crystal  symmetry  theory  remark  result
NiZnTi2O6  R3  r2SCAN0  another spin order may be lower  magnetic moment 2.0 μB per formula unit
In2HfSe3  C2/m  r2SCAN+rVV10  -  net magnetic moment 0.00 μB/formula unit
MnIn  P4/mmm  DFT (PBEsol)  other calculations of this phase find no net moment  total magnetic moment per formula unit 2.75 μB
V17Mn3Si12  Amm2  r2SCAN meta-GGA  -  total magnetic moment per formula unit 4.83 μB
Mg4CdTe5  I-4  r2SCAN meta-GGA  -  net magnetic moment 0.00 μB per formula unit
InTi4N5  R-3m  r2SCAN meta-GGA  -  magnetic moment 0.00 μB per formula unit
CsYH4  P4/mbm  r2SCAN meta-GGA  -  net moment per formula unit 0.00 μB
MoRh2Al  I4/mmm  HSE06 hybrid DFT  another spin order may be lower  total spin moment per formula unit 0.83 μB
SiP  Fm-3m  r2SCAN meta-GGA  -  total magnetic moment per formula unit 0.00 μB
Sr3AuPO2  P3  r2SCAN meta-GGA  -  total magnetic moment 0.00 μB per formula unit
VCo  Pm-3m  r2SCAN meta-GGA  -  magnetic moment 1.96 μB per formula unit
Ba7In3O2  Cmmm  r2SCAN meta-GGA  the magnetic order is undecided  magnetic moment 0.58 μB per formula unit
TiTa2O6  C2/m  r2SCAN+U  -  magnetic moment per formula unit 0.00 μB
CrPt2Cu  P4/mmm  DFT (PBEsol)  -  magnetic moment per formula unit 0.00 μB
Mn3FeSi4  R3  SCAN  -  total magnetic moment 7.02 μB per formula unit
cubic Co3O4  -  DFT (PBEsol)  -  total magnetic moment 0.00 μB/formula unit
RbScTe2  R-3m  r2SCAN+rVV10  -  net magnetic moment per formula unit 0.00 μB
Cr2Pd9Sb  P4/mmm  r2SCAN meta-GGA  -  total magnetic moment 0.00 μB per formula unit
Cr5Al  P4/mmm  r2SCAN+rVV10  doubtful; another spin order may be lower  magnetic moment 2.94 μB/formula unit
Ca4V2O9  P63/m  PBE+U  -  net moment 0.00 μB per formula unit
La5Tl2  I4/mmm  DFT (PBE)  -  magnetic moment per formula unit 0.00 μB
Na3BO3  Pnma  r2SCAN meta-GGA  -  total magnetic moment per formula unit 0.00 μB
SrTiF5  C2/c  r2SCAN meta-GGA  the magnetic order is undecided  total spin moment per formula unit 0.00 μB
Mg2ZnNiF8  P-1  HSE06 hybrid DFT  another spin order may be lower  total spin moment per formula unit 2.00 μB
VZn3  Fmmm  DFT (PBEsol)  another spin order may be lower  net magnetic moment 2.19 μB per formula unit
MgEuCoAl3  Pmma  PBE+U  -  magnetic moment 0.00 μB per formula unit
KAg2TaS4  I-42m  r2SCAN meta-GGA  -  total spin moment 0.00 μB per formula unit
Hg4TeSe3  I-42m  r2SCAN+rVV10  -  magnetic moment 0.00 μB/formula unit
CdGaSbS  Pca21  HSE06+D3  -  magnetic moment 0.00 μB/formula unit
Zr5Ge2Bi2  Cmce  r2SCAN meta-GGA  -  net moment 0.00 μB per formula unit
Ni2RhB  Cmcm  r2SCAN meta-GGA  -  magnetic moment per formula unit 0.6 μB
C15 ZrV2  -  DFT (PBE)  -  magnetic moment 0.00 μB per formula unit